Formula & Space group & lab value & Functional & Result \\
\hline
Ca6PbO8 & Fm-3m & - & r2SCAN shifted to the HSE06 gap & n∞ 1.87; ε_inf 3.51; optical constant n at 589 nm 1.92; Abbe coefficient 26; direct optical absorption onset E_onset at 1 μm⁻¹ 3.63 eV; theoretical offset of the absorption onset above the band gap 0.28 eV \\
Na3Tl3CoO8 & R-3m & - & r2SCAN shifted to the HSE06 gap & n∞ 2.20; ε_inf 4.83; optical constant n at 589 nm 2.35; long-wavelength birefringence 0.289; birefringence at a wavelength of 589 nm 0.364; direct optical absorption onset E_onset at 1 μm⁻¹ 2.54 eV \\
PbOs2O2Cl6 & Immm & - & r2SCAN+rVV10 shifted to the HSE06 gap & n∞ 3.27; ε_inf 10.7; long-wavelength birefringence 2.594; birefringence at a wavelength of 589 nm 4.938; direct optical absorption onset E_onset at 1 μm⁻¹ 1.96 eV; theoretical offset of the absorption onset above the band gap 0.03 eV \\
FrGdPo2 & R-3m & - & r2SCAN+rVV10 shifted to the HSE06 gap & n∞ 2.68; ε_inf 7.18; optical constant n at 589 nm 3.27; long-wavelength birefringence 0.121; birefringence at a wavelength of 589 nm 0.281; direct optical absorption onset E_onset at 1 μm⁻¹ 1.97 eV \\
KMn(HCO2)3 & C2/c & - & r2SCAN+U shifted to the HSE06 gap & n∞ 1.56; ε_inf 2.44; optical constant n at 589 nm 1.58; long-wavelength birefringence 0.100; birefringence at a wavelength of 589 nm 0.106; Abbe coefficient 48 \\
ScAm(BO3)2 & R-3 & - & r2SCAN shifted to the HSE06 gap & n∞ 1.80; ε_inf 3.24; optical constant n at 589 nm 1.82; long-wavelength birefringence 0.063; birefringence at a wavelength of 589 nm 0.070; Abbe coefficient 44 \\
MnIn3Br5 & I4/mcm & - & r2SCAN+U+rVV10 shifted to the HSE06 gap & n∞ 2.36; ε_inf 5.56; optical constant n at 589 nm 2.60; long-wavelength birefringence 0.133; birefringence at a wavelength of 589 nm 0.263; direct optical absorption onset E_onset at 1 μm⁻¹ 2.28 eV \\
FeB4O7 & P21/m & - & r2SCAN+U shifted to the HSE06 gap & n∞ 1.75; ε_inf 3.05; optical constant n at 589 nm 1.76; long-wavelength birefringence 0.031; birefringence at a wavelength of 589 nm 0.032; Abbe coefficient 81 \\
Cs2SrZn2Se4 & C2/m & - & r2SCAN+rVV10 shifted to the HSE06 gap & n∞ 2.19; ε_inf 4.78; optical constant n at 589 nm 2.30; long-wavelength birefringence 0.061; birefringence at a wavelength of 589 nm 0.068; Abbe coefficient 14 \\
clinopyroxene CaFeGe2O6 & - & - & r2SCAN+U shifted to the HSE06 gap & n∞ 1.86; ε_inf 3.45; optical constant n at 589 nm 1.90; long-wavelength birefringence 0.056; birefringence at a wavelength of 589 nm 0.066; direct optical absorption onset E_onset at 1 μm⁻¹ 3.69 eV \\
SrZnNi2F8 & Cmmm & - & r2SCAN+U shifted to the HSE06 gap & n∞ 1.51; ε_inf 2.27; optical constant n at 589 nm 1.52; long-wavelength birefringence 0.033; birefringence at a wavelength of 589 nm 0.034; Abbe coefficient 72 \\
Y2ZnSe4 & Fd-3m & - & r2SCAN+rVV10 shifted to the HSE06 gap & n∞ 2.57; ε_inf 6.59; optical constant n at 589 nm 2.77; direct optical absorption onset E_onset at 1 μm⁻¹ 2.53 eV; theoretical offset of the absorption onset above the band gap 1.47 eV; direct optical absorption onset E_onset at 10 μm⁻¹ 3.15 eV \\
InRhO3 perovskite & - & - & r2SCAN shifted to the HSE06 gap & n∞ 2.63; ε_inf 6.89; optical constant n at 589 nm 2.87; long-wavelength birefringence 0.022; birefringence at a wavelength of 589 nm 0.088; direct optical absorption onset E_onset at 1 μm⁻¹ 2.47 eV \\
BiAs2S4 & P1 & - & r2SCAN shifted to the HSE06 gap with spin–orbit coupling & n∞ 3.18; ε_inf 10.1; optical constant n at 589 nm 3.85; long-wavelength birefringence 0.366; birefringence at a wavelength of 589 nm 0.420; direct optical absorption onset E_onset at 1 μm⁻¹ 1.59 eV \\
Bi2N2Se3 & P-1 & - & r2SCAN shifted to the HSE06 gap with spin–orbit coupling & n∞ 3.84; ε_inf 14.8; optical constant n at 589 nm 3.03; long-wavelength birefringence 2.005; birefringence at a wavelength of 589 nm 0.189; direct optical absorption onset E_onset at 1 μm⁻¹ 0.63 eV \\
La12Cu6O25 & C2 & - & r2SCAN shifted to the HSE06 gap & n∞ 2.94; ε_inf 8.67; optical constant n at 589 nm 2.51; long-wavelength birefringence 1.029; birefringence at a wavelength of 589 nm 0.531; direct optical absorption onset E_onset at 1 μm⁻¹ 1.28 eV \\
CsNpBr4 & Cmcm & - & r2SCAN+rVV10 shifted to the HSE06 gap & n∞ 1.75; ε_inf 3.07; optical constant n at 589 nm 1.78; long-wavelength birefringence 0.026; birefringence at a wavelength of 589 nm 0.032; Abbe coefficient 32 \\
NaPaBr6 & C2/m & - & r2SCAN+rVV10 shifted to the HSE06 gap & n∞ 1.91; ε_inf 3.63; optical constant n at 589 nm 1.98; long-wavelength birefringence 0.012; birefringence at a wavelength of 589 nm 0.018; Abbe coefficient 15 \\
pentahydrite (MgSO4·5H2O) & - & refractive index 1.493 (pentahydrite, at 589 nm, greatest principal value) & r2SCAN+rVV10 shifted to the HSE06 gap & n∞ 1.50; ε_inf 2.25; optical constant n at 589 nm 1.51; long-wavelength birefringence 0.018; birefringence at a wavelength of 589 nm 0.018; Abbe coefficient 91 \\
GdPSeS3 & P-1 & - & r2SCAN+rVV10 shifted to the HSE06 gap & n∞ 2.36; ε_inf 5.56; optical constant n at 589 nm 2.48; long-wavelength birefringence 0.171; birefringence at a wavelength of 589 nm 0.208; Abbe coefficient 14 \\
LiBaSb & P63/mmc & - & r2SCAN+rVV10 shifted to the HSE06 gap & n∞ 2.91; ε_inf 8.49; optical constant n at 589 nm 3.94; long-wavelength birefringence 0.156; birefringence at a wavelength of 589 nm 0.309; direct optical absorption onset E_onset at 1 μm⁻¹ 1.48 eV \\
RbKSiOSeS & P-1 & - & r2SCAN+rVV10 shifted to the HSE06 gap & n∞ 1.83; ε_inf 3.36; optical constant n at 589 nm 1.88; long-wavelength birefringence 0.200; birefringence at a wavelength of 589 nm 0.228; Abbe coefficient 25 \\
SrSiH6 & R-3m & - & r2SCAN shifted to the HSE06 gap & n∞ 1.98; ε_inf 3.94; optical constant n at 589 nm 2.05; long-wavelength birefringence 0.068; birefringence at a wavelength of 589 nm 0.075; Abbe coefficient 22 \\
Lu3B5O12 & Pmna & - & r2SCAN shifted to the HSE06 gap & n∞ 1.82; ε_inf 3.31; optical constant n at 589 nm 1.83; long-wavelength birefringence 0.035; birefringence at a wavelength of 589 nm 0.036; Abbe coefficient 80 \\
Li2PbNpCl8 & P-1 & - & r2SCAN+rVV10 shifted to the HSE06 gap & n∞ 1.82; ε_inf 3.30; optical constant n at 589 nm 1.86; long-wavelength birefringence 0.084; birefringence at a wavelength of 589 nm 0.095; Abbe coefficient 26 \\
MgMn(CO3)2 & R-3 & - & r2SCAN+U shifted to the HSE06 gap & n∞ 1.69; ε_inf 2.87; optical constant n at 589 nm 1.71; long-wavelength birefringence 0.196; birefringence at a wavelength of 589 nm 0.206; Abbe coefficient 58 \\
LaAtBr2 & P21/m & - & r2SCAN shifted to the HSE06 gap with spin–orbit coupling & n∞ 2.22; ε_inf 4.94; optical constant n at 589 nm 2.34; long-wavelength birefringence 0.112; birefringence at a wavelength of 589 nm 0.154; Abbe coefficient 12 \\
Ba2CePaO6 & Fm-3m & - & r2SCAN shifted to the HSE06 gap & n∞ 2.03; ε_inf 4.13; optical constant n at 589 nm 2.52; direct optical absorption onset E_onset at 1 μm⁻¹ 2.35 eV; theoretical offset of the absorption onset above the band gap 0.00 eV; direct optical absorption onset E_onset at 10 μm⁻¹ 2.35 eV \\
Tl2PdPt3S6 & P-3m1 & - & r2SCAN shifted to the HSE06 gap & n∞ 4.13; ε_inf 17.1; optical constant n at 589 nm 2.66; long-wavelength birefringence 0.133; birefringence at a wavelength of 589 nm 0.036; direct optical absorption onset E_onset at 1 μm⁻¹ 0.84 eV \\
Na2CaPuCl8 & P2/m & - & r2SCAN+rVV10 shifted to the HSE06 gap & n∞ 1.76; ε_inf 3.10; optical constant n at 589 nm 1.86; long-wavelength birefringence 0.065; birefringence at a wavelength of 589 nm 0.079; direct optical absorption onset E_onset at 1 μm⁻¹ 2.20 eV \\
CsLuGeSe3 & P21/m & - & r2SCAN+rVV10 shifted to the HSE06 gap & n∞ 2.59; ε_inf 6.73; optical constant n at 589 nm 3.10; long-wavelength birefringence 0.464; birefringence at a wavelength of 589 nm 1.385; direct optical absorption onset E_onset at 1 μm⁻¹ 1.69 eV \\
Rb2CuAuH6 & I4/mmm & - & r2SCAN shifted to the HSE06 gap & n∞ 2.23; ε_inf 4.97; optical constant n at 589 nm 2.57; long-wavelength birefringence 0.497; birefringence at a wavelength of 589 nm 0.859; direct optical absorption onset E_onset at 1 μm⁻¹ 2.58 eV \\